Simulation summary

Sc6Co2Au (Immm, #71) was studied in r2SCAN, where its E_hull equals 43 meV/atom, its energy of cohesion equals 4.44 eV atom⁻¹, its DOS at EF equals 0.84 per eV per atom, its Sommerfeld constant without mass enhancement equals 17.82 mJ/(mol K²), its volumetric mass density equals 5.56 g/cm^3 and its SOC-corrected formation energy equals -0.340 eV atom⁻¹.

Sc4Cu2AgGa (R-3m, #166) was studied in r2SCAN, where its E_hull equals 24 meV/atom, its energy of cohesion equals 4.07 eV atom⁻¹, its DOS at EF equals 0.67 per eV per atom, its Sommerfeld constant without mass enhancement equals 12.72 mJ/(mol K²) and its volumetric mass density equals 5.53 g/cm^3.

CuAu3Zn8 (Fmmm, #69) was studied in r2SCAN, where its E_hull equals 51 meV/atom, its energy of cohesion equals 2.29 eV atom⁻¹, its DOS at EF equals 0.31 per eV per atom, its Sommerfeld constant without mass enhancement equals 8.9 mJ/(mol K²), its volumetric mass density equals 10.16 g/cm^3 and its SOC-corrected formation energy equals -0.138 eV atom⁻¹.

Ba3LaSe4 (Cmmm, #65) was studied in r2SCAN+rVV10, where its E_hull equals 32 meV/atom, its energy of cohesion equals 5.05 eV atom⁻¹, its DOS at EF equals 0.28 per eV per atom, its Sommerfeld constant without mass enhancement equals 5.28 mJ/(mol K²) and its volumetric mass density equals 5.37 g/cm^3.

Ti2NiP(001) surface (P2_1/m, #11) (film thickness 12.9 Å) was studied in PBEsol+DMFT, where its electronic specific heat coefficient equals 12.536 mJ/(mol K²).

Within r2SCAN, harmonic, TaZn3 (Pm-3m, #221) is found to have an ω_upper/ω_lower of the lowest phonon gap (r2SCAN, 1 if none) of 1, a DFT-r2SCAN zero point energy of 29.1 meV/atom and a lattice vibrational entropy (r2SCAN, T = 298 K) of 135.2 J/(mol K).

Sc5GeS5 (C2/m, #12) was studied in r2SCAN, quasi-harmonic to first order, at constant pressure, with the electrons' part, if any, where its heat capacity at constant pressure at 300 K (r2SCAN) equals 253 J/(mol K).

Y3Bi2Te (Immm, #71) was studied in r2SCAN+rVV10, where its E_hull equals 0.0 meV/atom, its energy of cohesion equals 4.74 eV atom⁻¹, its DOS at EF equals 0.32 per eV per atom, its Sommerfeld constant without mass enhancement equals 4.50 mJ/(mol K²), its volumetric mass density equals 7.39 g/cm^3 and its SOC-corrected formation energy equals -1.286 eV atom⁻¹.

Within r2SCAN, V6W2Al (C2/m, #12) is found to have an E_hull of 93 meV/atom, an energy of cohesion of 5.35 eV atom⁻¹, a DOS at EF of 1.00 per eV per atom, a Sommerfeld constant without mass enhancement of 21.24 mJ/(mol K²), a volumetric mass density of 9.18 g/cm^3 and a SOC-corrected formation energy of -0.063 eV atom⁻¹.

Pd3Cu3Ag (P6_3/m, #176) was studied in r2SCAN, where its E_hull equals 71 meV/atom, its energy of cohesion equals 3.88 eV atom⁻¹, its DOS at EF equals 0.47 per eV per atom, its Sommerfeld constant without mass enhancement equals 7.70 mJ/(mol K²) and its volumetric mass density equals 10.57 g/cm^3.

Ni4PdPt4 (I4/mmm) was studied in r2SCAN, where its E_hull equals 56 meV/atom, its energy of cohesion equals 5.11 eV atom⁻¹, its DOS at EF equals 0.76 per eV per atom, its Sommerfeld constant without mass enhancement equals 16.11 mJ/(mol K²), its volumetric mass density equals 15.35 g/cm^3 and its SOC-corrected formation energy equals -0.057 eV atom⁻¹.

Within r2SCAN, Eu3NpO7 (P-1) is found to have an E_hull of 0.0 meV/atom, an energy of cohesion of 6.12 eV atom⁻¹, a DOS at EF of 0.90 per eV per atom, a Sommerfeld constant without mass enhancement of 23.4 mJ/(mol K²) and a volumetric mass density of 8.09 g/cm^3.

Within r2SCAN, LiCaGaF6 (P-31c, #163) is found to have a heat capacity Cv at 50 K of 27.9 J/(mol K), a heat capacity Cv at 100 K of 81.0 J/(mol K), a heat capacity Cv at 200 K of 154.8 J/(mol K), a heat capacity Cv at 298 K of 186.3 J/(mol K), a heat capacity Cv at 600 K of 213.3 J/(mol K) and a heat capacity Cv at 1000 K of 220.5 J/(mol K).

RuIr6Ni (P4/mmm, #123) was studied in PBEsol+DMFT, where its electronic specific heat coefficient equals 20.552 mJ/(mol K²).

Pd3In (Pm-3m, #221) was studied in r2SCAN, where its E_hull equals 30 meV/atom, its energy of cohesion equals 4.15 eV atom⁻¹, its DOS at EF equals 0.75 per eV per atom, its Sommerfeld constant without mass enhancement equals 7.08 mJ/(mol K²) and its volumetric mass density equals 11.27 g/cm^3.

fluorite CdF2 (Fm-3m, #225) was studied in r2SCAN, where its αV/3 (300 K) equals 15.89 ppm/°C, its Grüneisen γ(300 K) equals 1.938, its Cp at 300 K equals 68.55 J/(mol K) and its absolute entropy at 298.15 K equals 79.98 J/(mol K). As measured, it has a linear thermal expansion coefficient of 21 10⁻⁶/K (fluorite, 298 K), a Grüneisen parameter of 2.45, a heat capacity of 66 J/(mol K) (298 K) and a standard entropy of 77 J/(mol K) (298 K).

CaMg2Ge2 (I4/mmm, #139) was studied in r2SCAN, where its E_hull equals 44 meV/atom, its energy of cohesion equals 3.13 eV atom⁻¹, its DOS at EF equals 0.28 per eV per atom, its Sommerfeld constant without mass enhancement equals 3.30 mJ/(mol K²) and its volumetric mass density equals 3.51 g/cm^3.

Within PBEsol+DMFT, the (100) surface of LaRu2GeP (I4mm) (4.1 Å film) is found to have an electronic specific heat coefficient of 11.290 mJ/(mol K²).

Within r2SCAN, Pt4InSn12 (Im-3, #204) is found to have an E_hull of 73 meV/atom, an energy of cohesion of 4.04 eV atom⁻¹, a DOS at EF of 0.38 per eV per atom, a Sommerfeld constant without mass enhancement of 15.3 mJ/(mol K²), a volumetric mass density of 9.00 g/cm^3 and a SOC-corrected formation energy of -0.250 eV atom⁻¹.

Within r2SCAN+rVV10, CuBr2 (C2/m, #12) is found to have a vibrational contribution to the entropy at 50 K of 23.7 J/(mol K), a vibrational contribution to the entropy at 100 K of 55.5 J/(mol K), a vibrational contribution to the entropy at 200 K of 99.6 J/(mol K), a vibrational contribution to the entropy at 298 K of 127.8 J/(mol K), a vibrational contribution to the entropy at 600 K of 179.1 J/(mol K) and a vibrational contribution to the entropy at 1000 K of 217.2 J/(mol K). In experiments on it, the standard entropy is 133.9 J/(mol K) (298 K).

Within PBEsol+DMFT, PdNi3 (C2/m) is found to have an electronic specific heat coefficient of 97.24 mJ/(mol K²).

PbFCl-type LaSF was studied in PET-OMAD-S (machine-learned potential), where its lowest zone-center optical phonon frequency (negative if imaginary) equals 74.04 1/cm, its αV/3 (300 K) equals 8.991 ppm/°C, its linear thermal expansion coefficient perpendicular to the c axis at 300 K equals -40.52 ppm/°C, its αc at 300 K equals 108 ppm/°C, its Grüneisen γ(300 K) equals 1.090 and its Cp at 300 K equals 71.07 J/(mol K).

AgAu2InTe4 (I-42m, #121) was studied in r2SCAN+rVV10, where its E_hull equals 110 meV/atom, its energy of cohesion equals 3.03 eV atom⁻¹, its DOS at EF equals 0.61 per eV per atom, its Sommerfeld constant without mass enhancement equals 11.52 mJ/(mol K²), its volumetric mass density equals 7.49 g/cm^3 and its SOC-corrected formation energy equals -0.090 eV atom⁻¹.

Ba3TiSn2O9 (P-3m1, #164) was studied in r2SCAN, where its vibrational contribution to the entropy at 50 K equals 21 J/(mol K), its vibrational contribution to the entropy at 100 K equals 88 J/(mol K), its vibrational contribution to the entropy at 200 K equals 228 J/(mol K), its vibrational contribution to the entropy at 298 K equals 340 J/(mol K), its vibrational contribution to the entropy at 600 K equals 574 J/(mol K) and its vibrational contribution to the entropy at 1000 K equals 759 J/(mol K).

A film, in (100) orientation, of CuBiO3 (≈10-Å-thick layer, indices in the ordered crystal's lattice basis) was studied in PBEsol+DMFT, where its electronic specific heat coefficient equals 7.425 mJ/(mol K²).

Within r2SCAN, CaCu2In4 (Pnma, #62) is found to have an E_hull of 31 meV/atom, an energy of cohesion of 3.04 eV atom⁻¹, a DOS at EF of 0.31 per eV per atom, a Sommerfeld constant without mass enhancement of 5.11 mJ/(mol K²) and a volumetric mass density of 7.07 g/cm^3.

Within r2SCAN, Sr2Pt4Al3Sn (P-4m2, #115) is found to have an E_hull of 41 meV/atom, an energy of cohesion of 5.04 eV atom⁻¹, a DOS at EF of 0.45 per eV per atom, a Sommerfeld constant without mass enhancement of 10.6 mJ/(mol K²), a volumetric mass density of 9.35 g/cm^3 and a SOC-corrected formation energy of -0.976 eV atom⁻¹.

Within r2SCAN, Sc2Zn3Ga3 (Pmmm, #47) is found to have an E_hull of 32 meV/atom, an energy of cohesion of 3.08 eV atom⁻¹, a DOS at EF of 0.38 per eV per atom, a Sommerfeld constant without mass enhancement of 7.12 mJ/(mol K²) and a volumetric mass density of 6.25 g/cm^3.

Within PBEsol+DMFT, Zr2TiC2 (P4/mbm, #127) is found to have an electronic specific heat coefficient of 12.870 mJ/(mol K²).

Within r2SCAN, BaNb2O3(PO4)2 (R-3c, #167) is found to have a heat capacity Cv at 50 K of 53 J/(mol K), a heat capacity Cv at 100 K of 125 J/(mol K), a heat capacity Cv at 200 K of 219 J/(mol K), a heat capacity Cv at 298 K of 275 J/(mol K), a heat capacity Cv at 600 K of 352 J/(mol K) and a heat capacity Cv at 1000 K of 379 J/(mol K).

Within r2SCAN, RhCu2Au (I4/mmm, #139) is found to have an E_hull of 74 meV/atom, an energy of cohesion of 4.12 eV atom⁻¹, a DOS at EF of 0.74 per eV per atom, a Sommerfeld constant without mass enhancement of 7.00 mJ/(mol K²), a volumetric mass density of 13.05 g/cm^3 and a SOC-corrected formation energy of 0.024 eV atom⁻¹.

Co3Ni (P4/mmm, #123) was studied in r2SCAN, where its E_hull equals 27 meV/atom, its energy of cohesion equals 4.70 eV atom⁻¹, its DOS at EF equals 0.73 per eV per atom, its Sommerfeld constant without mass enhancement equals 6.84 mJ/(mol K²) and its volumetric mass density equals 9.11 g/cm^3.